{"compound": "monoclinic ordered SnTe0.25Se0.5S0.25", "space_group": "P2/m", "method": "r2SCAN+SOC", "remark": "The undoped crystal's own electrons and holes change the coefficient by 10 μV/K or more up to 10¹⁹ per cm³ at 300 K, up to 10²⁰ at 600 K and up to 10²⁰ at 900 K, and the second set's often at heavier doping and lower temperature too. Those values, of which some even have their sign reversed, hang on the overlap, and on giving electrons and holes the same relaxation time. r2SCAN can close a real gap. HSE06 gives these bands no gap", "intrinsic thermopower along the third most conductive direction at 300 K [μV K⁻¹]": -48, "intrinsic thermopower along the third most conductive direction at 600 K [μV K⁻¹]": -47, "intrinsic thermopower along the third most conductive direction at 900 K [μV K⁻¹]": -13}
{"compound": "ZrGeSe3S", "space_group": "Cmc21", "method": "HSE06+SOC", "a-axis Seebeck coefficient αa (undoped, T = 600 K) [μV K⁻¹]": -639, "a-axis Seebeck coefficient αa (undoped, T = 900 K) [μV K⁻¹]": -465, "thermopower S (undoped, b direction, 600 K) [μV K⁻¹]": 253, "thermopower S (undoped, b direction, 900 K) [μV K⁻¹]": 276, "c-axis Seebeck coefficient αc (undoped, T = 600 K) [μV K⁻¹]": 918, "c-axis Seebeck coefficient αc (undoped, T = 900 K) [μV K⁻¹]": 688}